Simulation summary

Ti2MnTe6, neutral manganese antisite on the tellurium site (Mn_Te) (next to 2 Mn and 1 Ti) in a sheet, 27-atom cell
functional: DFT-r2SCAN
remark: doubtful: a label or description may not fit the structure that was computed
work function: 4.64 eV

delta-MoN (space group P63mc, hexagonal), (0001) face, half a layer of N termination above N
functional: DFT-r2SCAN
work function: 5.86 eV
experimental value: MoN (phase not stated): work function 5.33 eV (capacitor top electrode material)

Ta3NbSi2 (space group Cmmm), (131) surface
functional: DFT-PBEsol
work function: 4.43 eV

Zr5Pb2Te (space group Cmcm, orthorhombic), (312) face
functional: r2SCAN+rVV10
work function: 3.72 eV

Y3Mg3IrPd2 (space group P-62m), (10-10) surface, ending in Y over Pd
functional: DFT-r2SCAN
work function: 3.04 eV

LaNiSi2 (space group Cmcm, orthorhombic), (131) face, no spin
functional: DFT-PBEsol
work function: 3.60 eV

Ca4RhAg (space group C2/c, monoclinic), (010) face, 2 Ca termination above Ag
functional: DFT-r2SCAN
work function: 2.82 eV

Mg4ZrAg (space group P4/mmm), (100) surface, ending in Mg2Zr over Mg2Ag
functional: DFT-r2SCAN
work function: 3.28 eV